First-principles data

| crystal | space group | method | result |
|---|---|---|---|
| CdHgBaAs2 | I-4m2 | r²SCAN+rVV10 | cell volume V 259.8 Å³; number of formula units Z 2 |
| cristobalite-type phosphoryl nitride | I2_12_12_1 | HSE06 | cell volume V (12 atoms) 151.9 Å³ |
| boron monoarsenide | R-3m | PBEsol | cell volume V (hexagonal axes, 12 atoms) 165.6 Å³ |
| Ti2PSb | P6_3/mmc | vdW-DF2 | cell volume V 156.7 Å³; number of formula units Z 2 |
| cadmium metastannate | C2/m | MACE-MPA-0 (machine-learned potential) | cell volume V (20 atoms) 281.7 Å³ |
| Bi2Ag2O3 | P-1 | r²SCAN+rVV10 | cell volume V (Z = 10) 1199 Å³; volume per atom 17.13 Å³ |
| CrMnB8 | P2/m | PBE | cell volume V (Z = 1) 73.09 Å³ |
| TiIrPtAu | Pmmm | PET-OMat-S (machine-learned potential) | cell volume V 62.32 Å³; number of atoms in the cell 4 |
| MgZr3 | I4/mmm | LDA | cell volume V (Z = 2) 168.5 Å³; volume per atom 21.07 Å³ |
| molybdenum(VI) sulfide | Imma | PBEsol | cell volume V 297.3 Å³; number of formula units Z 4 |
| CsCeSnSe4 | P21/m | r²SCAN+rVV10 | cell volume V 465.4 Å³; number of atoms in the cell 14 |
| MgLuF5 | C2/c | r2SCAN | cell volume V 380.6 Å³; number of atoms in the cell 28; volume per atom 13.59 Å³ |
| SnMoSe4 | I-4 | PET-OMAD-S (machine-learned potential) | cell volume V (Z = 2) 358.5 Å³; volume per atom 29.87 Å³ |
| Al2Au2SrBa2O5 | P1 | r2SCAN | cell volume V (24 atoms) 464.2 Å³ |
| bismuth thiochloride | P3m1 | rVV10 | cell volume V (Z = 1) 85.26 Å³ |
| B3N2P | R32 | LDA | cell volume V (hexagonal axes) 432.6 Å³; number of atoms in the cell 36; volume per atom 12.02 Å³ |
| Cu2Ac2O2SeS | Imma | r2SCAN | cell volume V (32 atoms) 602.4 Å³ |
| SnHgAg2S2Te2 | Fmm2 | r2SCAN | cell volume V (Z = 4) 932.8 Å³ |
| Al5Co2Rh2Ru | P2/m | PBEsol | cell volume V (Z = 1) 124.3 Å³ |
| VSn4S9Se | P3m1 | PBE+D3(BJ) | cell volume V (15 atoms) 325.2 Å³ |
| AgCu2Sn3 | R-3c | HSEsol | cell volume V (hexagonal axes, 36 atoms) 707.9 Å³; volume per atom 19.67 Å³ |
| NiPtZr2 | P4/mmm | WC | cell volume V 68.50 Å³; number of formula units Z 1 |
| WTa5 | P4/mmm | HISS | cell volume V (Z = 1) 106.0 Å³; volume per atom 17.66 Å³ |
| AlCoNbLi | P-43m | r2SCAN | cell volume V 214.9 Å³; number of atoms in the cell 16; volume per atom 13.43 Å³ |